Q: What does PBE0 give for Be2Au4O5(OH)3F3 (space group P21/m)?
A: The volume of the unit cell (40 atoms) is 438.4 Å³.

Task: estimate the r2SCAN+U result for Cs3NiSiO5 (space group P2_1).
Answer: volume of the unit cell (Z = 2) 415.8 Å³ and volume per atom 20.79 Å³

Q: What does PBEsol give for rocksalt YAs (space group Fm-3m)?
A: The volume of the unit cell (8 atoms) is 190.2 Å³ and the volume per atom is 23.78 Å³.

Q: What does HSE06 give for Zn26SnO27 (space group F-43m)?
A: The volume of the unit cell is 2624 Å³ and the number of atoms in the cell is 216.

Task: estimate the r2SCAN+rVV10 result for Tl2MgS2 (space group Ibam).
Answer: volume of the unit cell 533.6 Å³ and number of formula units Z 4

Task: estimate the PET-OMat-S (machine-learned potential) result for InGa2As3 (space group Cmc2_1).
Answer: volume of the unit cell (Z = 4) 616.7 Å³ and volume per atom 25.69 Å³

Task: estimate the PET-MAD-S 1.6+D3(BJ) (machine-learned potential) result for Sc2S3 (space group P21/m).
Answer: volume of the unit cell 212.7 Å³, number of atoms in the cell 10 and volume per atom 21.27 Å³

Task: estimate the PET-MAD-S 1.6+D3(BJ) (machine-learned potential) result for Cs2PtF4Cl2 (space group I4/mmm).
Answer: volume of the unit cell (Z = 2) 398.4 Å³

Q: What does r2SCAN+rVV10 give for LiTaN2 (space group P-6m2)?
A: The volume of the unit cell is 44.08 Å³, the number of formula units Z is 1 and the volume per atom is 11.02 Å³.

Q: What does PBE give for InGa2Al3P2N4 (space group Cm)?
A: The volume of the unit cell is 360.1 Å³ and the number of formula units Z is 2.

Task: estimate the PBE result for TaCoB (space group Pmmn).
Answer: volume of the unit cell (Z = 10) 328.2 Å³ and volume per atom 10.94 Å³

Q: What does r2SCAN give for HgZnO2 (space group Pna2_1)?
A: The volume of the unit cell is 253.8 Å³ and the number of formula units Z is 4.

Task: estimate the BEEF-vdW result for CuSiNS (space group P6_3mc).
Answer: volume of the unit cell 167.0 Å³ and number of atoms in the cell 8

Q: What does PBE give for Li2SbNbO6 (space group R3)?
A: The volume of the unit cell (hexagonal axes, Z = 3) is 322.1 Å³.

Q: What does PET-OMat-S (machine-learned potential) give for β-Ga2O3?
A: The volume of the unit cell (Z = 4) is 220.0 Å³.

Q: What does PBEsol give for AlIn3Sb4 (space group P-43m)?
A: The volume of the unit cell is 265.4 Å³ and the number of formula units Z is 1.

Task: estimate the r2SCAN result for Sc2SbS (space group R3m).
Answer: volume of the unit cell (hexagonal axes, Z = 3) 256.7 Å³

Task: estimate the PBEsol result for PbHg4Se5 (space group Imm2).
Answer: volume of the unit cell 611.9 Å³ and number of atoms in the cell 20

Task: estimate the r2SCAN+U+rVV10 result for Rb2WBr5Cl (space group Fmm2).
Answer: volume of the unit cell 1125 Å³ and number of atoms in the cell 36

Q: What does PBEsol give for ScPt2Ge (space group Cmcm)?
A: The volume of the unit cell (16 atoms) is 261.3 Å³.

Q: What does PBEsol give for CaPbTi2O6 (space group P4mm)?
A: The volume of the unit cell (10 atoms) is 120.3 Å³.

Q: What does PBEsol give for Hg2Zn3Te5 (space group R3m)?
A: The volume of the unit cell (hexagonal axes) is 915.5 Å³ and the number of formula units Z is 3.

Task: estimate the PBEsol result for SnNbGe2 (space group Pmc21).
Answer: volume of the unit cell (8 atoms) 153.2 Å³ and volume per atom 19.15 Å³

Task: estimate the PBE result for Pb2ZrTaO6 (space group P4/mmm).
Answer: volume of the unit cell (Z = 1) 141.5 Å³ and volume per atom 14.15 Å³

Task: estimate the r2SCAN result for ErCuS2 (space group Pnma).
Answer: volume of the unit cell 322.7 Å³ and number of atoms in the cell 16

Task: estimate the r2SCAN+U+rVV10 result for Cs4MnCl6 (space group P4/mnc).
Answer: volume of the unit cell 777.7 Å³ and number of formula units Z 2

Task: estimate the r2SCAN+rVV10 result for SnTeO4 (space group P2_1).
Answer: volume of the unit cell 638.9 Å³ and number of atoms in the cell 48

Task: estimate the rev-vdW-DF2 result for InGeTe3 (space group P-31m).
Answer: volume of the unit cell (Z = 2) 319.2 Å³

Q: What does r2SCAN give for BaAg2Zn3 (space group Cmcm)?
A: The volume of the unit cell (24 atoms) is 514.8 Å³ and the volume per atom is 21.45 Å³.

Q: What does PET-OMAD-S+D3(BJ) (machine-learned potential) give for Ga5ScN6 (space group P3m1)?
A: The volume of the unit cell (Z = 1) is 139.5 Å³.

Task: estimate the PET-MAD-S 1.6 (machine-learned potential) result for W4Cu3 (space group P6/mmm).
Answer: volume of the unit cell (7 atoms) 97.58 Å³

Task: estimate the rSCAN result for MgLu2C2 (space group P-3m1).
Answer: volume of the unit cell (5 atoms) 75.24 Å³ and volume per atom 15.05 Å³